DFT results

CdV2(P2O7)2 (P-1), at 600 K by r2SCAN+U => frequency below which heat is carried in 100 nm grains (50%) 130 cm-1, frequency below which heat is carried in 100 nm grains (90%) 607 cm-1
W2Cr3Fe (R-3m) by r²SCAN => field gradient Vzz (W) 2.42 ×10²¹ V/m², field gradient's asymmetry (W) 0.00, field gradient Vzz (Cr) 2.07 ×10²¹ V/m², field gradient's asymmetry (Cr) 0.64, quadrupole coupling size (Cr) 7.51 MHz, highest NQR line (Cr) 4.00 MHz